Computed values

## LaAuTe2 [Pnnm]
r2SCAN meta-GGA results
unit-cell volume (Z = 2): 280.9 Å³
volume per atom: 35.11 Å³

## scheelite LuNbO4
MACE-MPA-0 (machine-learned potential) results
unit-cell volume: 293.2 Å³
number of atoms in the cell: 24

## BaSrBe4N4 [P4/mmm]
r2SCAN+rVV10 results
unit-cell volume: 103.2 Å³
number of atoms in the cell: 10
volume per atom: 10.32 Å³

## SnXe7I8F56 [C2/m]
r2SCAN+rVV10 results
unit-cell volume: 2321 Å³
number of formula units Z: 2
volume per atom: 16.12 Å³

## Li5PaS5 [C2/m]
r2SCAN meta-GGA results
unit-cell volume: 448.4 Å³
number of formula units Z: 2

## SrN2 [I4/mmm]
r2SCAN meta-GGA results
unit-cell volume: 91.28 Å³
number of formula units Z: 2
volume per atom: 15.21 Å³

## Rh7Li [Fm-3m]
DFT (PBEsol) results
unit-cell volume: 423.5 Å³
number of atoms in the cell: 32

## TaMoRhCo [Fmmm]
DFT (PBEsol) results
unit-cell volume (Z = 8): 447.5 Å³

## ordered Si0.375Ge0.625O2 [P1]
SevenNet-0 (machine-learned potential) results
unit-cell volume (24 atoms): 313.8 Å³

## NbReSTe3 [P3m1]
rVV10 results
unit-cell volume (6 atoms): 149.2 Å³
volume per atom: 24.87 Å³

## Sc5AsTe5 [Cm]
r2SCAN meta-GGA results
unit-cell volume (Z = 2): 585.0 Å³

## LiGaSe2 [R3m]
SevenNet-0 (machine-learned potential) results
unit-cell volume (hexagonal axes, 12 atoms): 290.1 Å³